Computed values

Calculations on La1 Li3 N2 (Ia-3) with PBE0 yield a volume of the conventional unit cell of 1260 Å³ and a number of formula units Z of 16. Calculations on 2H-germanium carbide with PET-MAD-S 1.6 (machine-learned potential) yield a volume of the conventional unit cell of 47.70 Å³ and a number of atoms in the cell of 4. With r2SCAN, we obtain for As1 O6 Pb1 Sb1 (P312) a volume of the conventional unit cell of 123.6 Å³ and a number of formula units Z of 1. With MACE-MPA-0 (machine-learned potential), we obtain for N2 Sc1 Y1 (P4/mmm) a volume of the conventional unit cell (Z = 1) of 53.15 Å³ and a volume per atom of 13.29 Å³. Calculations on Mg3GeO (Pm-3m) with r2SCAN yield a volume of the conventional unit cell of 73.99 Å³ and a number of formula units Z of 1. With PET-OMAD-S (machine-learned potential), we obtain for hexagonal gallium mononitride a volume of the conventional unit cell (Z = 2) of 45.52 Å³ and a volume per atom of 11.38 Å³. With LDA, we obtain for Ir5 W1 (Cmmm) a volume of the conventional unit cell of 168.6 Å³ and a number of atoms in the cell of 12. With PBE+D3(BJ), we obtain for As1 Sc1 Se2 Te1 (R3m) a volume of the conventional unit cell (hexagonal axes, 15 atoms) of 359.8 Å³. Calculations on Bi1 Cu1 O1 Te1 (P4/nmm) with PBEsol yield a volume of the conventional unit cell of 151.7 Å³ and a number of formula units Z of 2. Calculations on disodium acetylide (I41/acd) with r2SCAN yield a volume of the conventional unit cell of 565.8 Å³, a number of atoms in the cell of 32 and a volume per atom of 17.68 Å³. Calculations on Ba2 Cs1 O10 V3 (P4/mmm) with PBE+U yield a volume of the conventional unit cell (Z = 1) of 231.8 Å³. With r2SCAN, we obtain for Fe2 Te1 (P63/mcm) a volume of the conventional unit cell of 342.4 Å³, a number of formula units Z of 6 and a volume per atom of 19.02 Å³. Calculations on Au1 Mg4 Pd1 Pt2 (R-3m) with r2SCAN yield a volume of the conventional unit cell (hexagonal axes, 24 atoms) of 384.1 Å³. Calculations on Br6 Ca1 Cs2 Hg1 (Fm-3m) with r2SCAN+rVV10 yield a volume of the conventional unit cell of 1410 Å³, a number of formula units Z of 4 and a volume per atom of 35.26 Å³. With r2SCAN+rVV10, we obtain for C4H8N4O2 (P-1) a volume of the conventional unit cell of 306.4 Å³ and a number of formula units Z of 2. Calculations on LuAgSn (P-62m) with r2SCAN yield a volume of the conventional unit cell (9 atoms) of 202.6 Å³. With PET-OMat-S (machine-learned potential), we obtain for CaCdPCl (Pmm2) a volume of the conventional unit cell of 97.20 Å³, a number of atoms in the cell of 4 and a volume per atom of 24.30 Å³. With WC, we obtain for Au1 Sn1 (Cmmm) a volume of the conventional unit cell of 85.40 Å³, a number of formula units Z of 2 and a volume per atom of 21.35 Å³. Calculations on Ba6 Ca3 Mg1 (P21/m) with r2SCAN yield a volume of the conventional unit cell (20 atoms) of 1080 Å³. Calculations on Fe1 La1 O6 Sr1 Ta1 (Pc) with r2SCAN+U yield a volume of the conventional unit cell of 260.2 Å³ and a number of atoms in the cell of 20. Calculations on Ge2 V2 Zr1 (P4/mbm) with PBEsol yield a volume of the conventional unit cell (10 atoms) of 154.5 Å³. With r2SCAN+rVV10, we obtain for barium tritelluride (P-421m) a volume of the conventional unit cell (8 atoms) of 280.2 Å³ and a volume per atom of 35.03 Å³. With PBE, we obtain for sphalerite-type cadmium(II) telluride a volume of the conventional unit cell (Z = 4) of 289.9 Å³ and a volume per atom of 36.24 Å³. Calculations on Be3 Co1 S4 (P3m1) with r2SCAN yield a volume of the conventional unit cell of 243.5 Å³, a number of formula units Z of 2 and a volume per atom of 15.22 Å³. Calculations on BaSb2Te4 (P4/mmm) with r2SCAN+rVV10 yield a volume of the conventional unit cell (Z = 1) of 242.1 Å³ and a volume per atom of 34.59 Å³. Calculations on Hf4S5Se3 (Cm) with rev-vdW-DF2 yield a volume of the conventional unit cell of 555.5 Å³ and a number of formula units Z of 2. Calculations on cobalt(III) phosphate (Cc) with r2SCAN+U yield a volume of the conventional unit cell of 371.5 Å³ and a number of atoms in the cell of 24. With LDA, we obtain for chalcopyrite MgGeSb2 a volume of the conventional unit cell (16 atoms) of 492.1 Å³ and a volume per atom of 30.76 Å³. With r2SCAN, we obtain for Ge1 S1 U1 (P4/nmm) (remark: doubtful) a volume of the conventional unit cell (6 atoms) of 127.0 Å³. Calculations on Ni1 Sb2 Sc1 (P4/nmm) with r2SCAN yield a volume of the conventional unit cell (8 atoms) of 162.7 Å³. Calculations on C3 Mg4 Se1 Y2 (P2/c) with r2SCAN yield a volume of the conventional unit cell of 743.2 Å³ and a number of formula units Z of 4. With r2SCAN+SOC, we obtain for HfIr5Al4 (P4/mmm) a volume of the conventional unit cell of 141.5 Å³, a number of atoms in the cell of 10 and a volume per atom of 14.15 Å³.